First-principles data

According to PBE0, Cl on O's site next to Ta on Zr's site in monoclinic ZrO2 in P21/c has a binding energy (positive if they attract) (Cl_O(+1) + Ta_Zr(+1) → Cl_O–Ta_Zr(+2)) of -0.25 eV, a binding energy (positive if they attract) (Cl_O(+1) + Ta_Zr(0) → Cl_O–Ta_Zr(+1)) of 0.22 eV and a binding energy (positive if they attract) (Cl_O(0) + Ta_Zr(0) → Cl_O–Ta_Zr(0)) of 0.54 eV.

According to HSE06 hybrid DFT, a F interstitial neighboring a Ca-on-Hf substitution (F_{i}–Ca_{Hf}) in monoclinic HfO2 (remark: Ca_Hf–F_i can rearrange into a lower defect; F_i can rearrange into a lower defect) has a binding energy (positive if they attract) (Fermi level at mid-gap) of 0.12 eV and a binding energy (positive if they attract) (Fermi level at the conduction band's bottom) of 0.12 eV.

According to PBE0, the Zn vacancy neighboring an Al-on-Ga substitution (V_{Zn}–Al_{Ga}) in InGaZnO4 in P2/m, No. 10 (an ordered alloy) (remark: Al_Ga–v_Zn can rearrange into a lower defect) has a binding energy (positive if they attract) (Al_Ga(0) + v_Zn(-2) → Al_Ga–v_Zn(-2)) of 0.06 eV.

At the r2SCAN meta-GGA level, a H interstitial neighboring a B-on-Si substitution (H_{i}–B_{Si}) in zincblende Si0.5Ge0.5 in F-43m, No. 216 (an ordered alloy) (remark: B_Si–H_i(0) can rearrange into a lower defect; B_Si(-1) can rearrange into a lower defect) shows a binding energy (positive if they attract) (B_Si(-1) + H_i(+1) → B_Si–H_i(0)) of 0.91 eV.

At the HSE06 hybrid DFT level, a Re-on-W substitution neighboring a N-on-S substitution (Re_{W}–N_{S}) in 2H-WS2 in P6_3/mmc, No. 194 (remark: the donor level of Re_W is probably too deep) shows a binding energy (positive if they attract) (N_S(-1) + Re_W(+1) → N_S–Re_W(0)) of 0.48 eV.

According to r2SCAN meta-GGA, a Si-on-N antisite neighboring a Ge-on-Si substitution (Si_{N}–Ge_{Si}) in beta-Si3N4 (remark: Ge_Si–Si_N can rearrange into a lower defect) has a binding energy (positive if they attract) (Ge_Si(0) + Si_N(+2) → Ge_Si–Si_N(+2)) of 2.02 eV and a binding energy (positive if they attract) (Ge_Si(0) + Si_N(-1) → Ge_Si–Si_N(-1)) of 2.57 eV.

At the HSE06 hybrid DFT level, a Fe-on-Ga substitution neighboring a Ca-on-Ga substitution (Fe_{Ga}–Ca_{Ga}) in GaN shows a binding energy (positive if they attract) (Ca_Ga(+1) + Fe_Ga(0) → Ca_Ga–Fe_Ga(+1)) of 0.44 eV, a binding energy (positive if they attract) (Ca_Ga(0) + Fe_Ga(0) → Ca_Ga–Fe_Ga(0)) of 0.38 eV and a binding energy (positive if they attract) (Ca_Ga(-1) + Fe_Ga(0) → Ca_Ga–Fe_Ga(-1)) of 0.11 eV.

At the HSE06 hybrid DFT level, S on O's site next to a vacancy of Si in alpha-quartz SiO2 in P3221 (remark: S_O–v_Si(-4) may not be converged; v_Si(-4) may not be converged) shows a binding energy (positive if they attract) (Fermi level at the conduction band's bottom) of 1.40 eV.

According to HSE06 hybrid DFT, a Ga-on-Hf substitution neighboring a Ga-on-Hf substitution (Ga_{Hf}–Ga_{Hf}) in ordered Hf0.5Zr0.5O2 in Pc, No. 7 (an ordered alloy) (remark: some electrons of Ga_Hf–Ga_Hf(-4) may be the host's own; some electrons of Ga_Hf(-3) may be the host's own; the host may rearrange around Ga_Hf(-3)) has a binding energy (positive if they attract) (Ga_Hf(-3) + Ga_Hf(-1) → Ga_Hf–Ga_Hf(-4)) of 0.06 eV.

At the PBE0 level, a Zn-on-Al substitution neighboring a C-on-N substitution (Zn_{Al}–C_{N}) in AlN (remark: C_N–Zn_Al(+3) has rearranged away from the named sites) shows a binding energy (positive if they attract) (C_N(+3) + Zn_Al(0) → C_N–Zn_Al(+3)) of 3.28 eV.